Simulation summary

With r2SCAN, we obtain for ScHf3Zr2N6 (space group C2/m) a ρλ along the worst axis of 14.4 ×10⁻¹⁶ Ω m².
Calculations on PdPtGe₂ (space group P2₁/m) with r2SCAN yield a bulk modulus B0 of 145 GPa.
Calculations on Na₂Ce₂Br₇ (space group Imm2) with r²SCAN+U yield a 5d orbital population per Ce atom (occupied states) of 1.6, a 4f orbital population per Ce atom (occupied states) of 1.3, a DOS-weighted average of E − E_VBM over occupied Ce 4f states of -1.18 eV, a 4p orbital population per Br atom (occupied states) of 5.5 and a DOS-weighted average of E − E_VBM over occupied Br 4p states of -4.50 eV.
Calculations on WCo₈ (space group I4/mmm) with PBEsol yield a polycrystalline transverse sound velocity of 3.349 km/s and a ΘD (elastic) of 503.6 K.
Calculations on TlGdW₂O₈ (space group C2/c) with r2SCAN yield a formation energy of -2.57 eV atom⁻¹.
Calculations on CaHfNi₁₀ (space group Pmmm) with r2SCAN yield a PDOS(EF) of calcium 3d orbitals per eV per atom of Ca of 0.16, a PDOS(EF) of hafnium 5d orbitals per eV per atom of Hf of 0.39 and a PDOS(EF) of nickel 3d orbitals per eV per atom of Ni of 0.72.
Calculations on KBeCl₃ (space group C2/m) with r²SCAN+rVV10 yield a shear modulus of elasticity of 10.3 GPa, an E of 26.4 GPa, a Poisson's ratio ν of 0.27, a density of 2.19 g/cc, an inverse volume compressibility of 18.7 GPa and an elastic anisotropy index Aᵁ of 0.50.
With r²SCAN, from the optical spectrum, we obtain for K2GeH2 (space group P-1) a plasma frequency of the conduction electrons of 2.10 eV.
Calculations on Sr₂LaMg₂In₂ (space group R3̄m) with r2SCAN yield an atomic volume of 35.3 A^3/atom.
With HSE06, we obtain for BaEr₂Si₃O₁₀ (space group P2₁/m) (remark: 4f levels left out) a calculated band gap of 6.64 eV.
With r2SCAN, we obtain for Ge substituting for Si at the Ti₅Si₃(0001)/Si(111) interface (2D concentration of 1.95×10¹⁴ atoms per cm²) (remark: another sort of site lies lower; an idealized interface; this method failed its lab check) a Schottky barrier height for electrons of 0.48 eV and a φB,p of 0.30 eV.
With r2SCAN, we obtain for CrPd₂Au₆ (space group C2/m) an elastic constant C44 of 52.3 GPa, an elastic constant C55 of 39.7 GPa, an elastic constant C66 of 52.0 GPa, an elastic constant C15 of 1.8 GPa, an elastic constant C25 of 0.7 GPa and an elastic constant C35 of -0.5 GPa.
Calculations on olivine-type Ca₂SiSe₄ (600 K) with r²SCAN+rVV10 yield a lattice component of thermal conductivity (κl) of 1.2 W/m·K, a phonon thermal conductivity of the isotopically pure crystal of 1.2 W/m·K, a phonon thermal conductivity for a grain size of 100 nm of 1.0 W/m·K, a lattice contribution to the thermal diffusivity of 0.85 mm²/s, a heat capacity at constant volume (Cv) of 1.45 MJ/(m³ K) and a heat-capacity-weighted anharmonic linewidth (% of frequency) of 3.8.
With r2SCAN, we obtain for La₅Al (space group C2/m) (remark: metallic, and in good metals electrons carry most of the heat) a bulk-to-shear modulus ratio of 1.51, a longitudinal wave velocity of 2.89 km/s, a transverse sound velocity of 1.71 km/s, a mean sound speed of 1.90 km/s, a Debye temperature θD of 172 K and a κ_min of 0.33 W/m·K.
With r2SCAN, we obtain for TaNb14W (space group Cmmm) a DOS(EF) (with SOC) of 1.28 per eV per atom and a cohesive energy including spin-orbit coupling of 6.50 eV atom⁻¹.
With r2SCAN, we obtain for HfTiMnFe (space group P4mm) an atomic volume of 15.6 A^3/atom.